Simulation summary

stishovite (SiO2) [P42/mnm, No. 136] was studied in r²SCAN, where its unit cell volume equals 46.75 Å³ and its number of atoms in the cell equals 6.
Within r2SCAN+rVV10, Tl4I3F [Immm] is found to have a unit cell volume of 604.3 Å³, a number of atoms in the cell of 16 and a volume per atom of 37.77 Å³.
chalcopyrite ZnGeAs2 was studied in WC, where its unit cell volume (Z = 4) equals 369.4 Å³.
Sr2CaNBi [P4/mmm, No. 123] was studied in GGA-PBEsol, where its unit cell volume equals 131.0 Å³, its number of formula units Z equals 1 and its volume per atom equals 26.20 Å³.
AlCu3 [P3m1, No. 156] was studied in GGA-PBEsol, where its unit cell volume (8 atoms) equals 97.96 Å³.
Within r²SCAN, Rh3ScO6 [R3, No. 146] is found to have a unit cell volume (hexagonal axes, Z = 3) of 325.8 Å³.
Within r2SCAN+D3(BJ), MoNb3S8 [R3m, No. 160] is found to have a unit cell volume (hexagonal axes) of 681.9 Å³ and a number of atoms in the cell of 36.
Within HSEsol, SnPbTeSe [R3m, No. 160] is found to have a unit cell volume (hexagonal axes, 12 atoms) of 356.6 Å³ and a volume per atom of 29.72 Å³.
Within r2SCAN+U+rVV10, RbCu2MnCl8 [P-1] is found to have a unit cell volume of 293.6 Å³ and a number of formula units Z of 1.
Within PET-OMat-S (machine-learned potential), ZrLi2N2 [P-3m1, No. 164] is found to have a unit cell volume of 51.24 Å³, a number of atoms in the cell of 5 and a volume per atom of 10.25 Å³.
Within r2SCAN+U, FePrO3 perovskite is found to have a unit cell volume (Z = 4) of 241.8 Å³.
wurtzstannite CdCu2GeS4 was studied in vdW-DF-cx, where its unit cell volume equals 313.6 Å³ and its number of formula units Z equals 2.
Within r2SCAN+U, Sr2YUO6 [P21/c] is found to have a unit cell volume of 307.2 Å³ and a number of formula units Z of 2.
Co2FeMn [P2/m, No. 10] was studied in MEAM (force field), where its unit cell volume (4 atoms) equals 45.55 Å³.
Within r2SCAN+D3(BJ), SnAl5 [Cmmm, No. 65] is found to have a unit cell volume (Z = 2) of 208.8 Å³.
Cu6CrTa [P21/m, No. 11] was studied in GGA-PBE, where its unit cell volume (16 atoms) equals 210.7 Å³.
CuLa2RbTeSe3 [Cmcm, No. 63] was studied in r²SCAN, where its unit cell volume equals 1003 Å³, its number of formula units Z equals 4 and its volume per atom equals 31.35 Å³.
TaNaN2 [I-42d, No. 122] was studied in r²SCAN, where its unit cell volume equals 249.6 Å³, its number of atoms in the cell equals 16 and its volume per atom equals 15.60 Å³.
TlLi2NaCl6 [C2/m, No. 12] was studied in r2SCAN+rVV10, where its unit cell volume equals 451.4 Å³ and its number of atoms in the cell equals 20.
Pb2SeS3 [Pmc21, No. 26] was studied in GGA-PBEsol, where its unit cell volume equals 283.8 Å³ and its number of formula units Z equals 2.
AuPtPd2 [R3m, No. 160] was studied in r²SCAN, where its unit cell volume (hexagonal axes, 12 atoms) equals 188.0 Å³.
Ni2SrO4 [P21/m, No. 11] was studied in r2SCAN+U, where its unit cell volume equals 168.7 Å³ and its number of formula units Z equals 2.
Al6Co5Ir [Cmmm, No. 65] was studied in PET-OMat-S (machine-learned potential), where its unit cell volume (24 atoms) equals 288.2 Å³.
CeVO4 [I41/amd] was studied in optB86b-vdW, where its unit cell volume equals 344.6 Å³ and its number of atoms in the cell equals 24.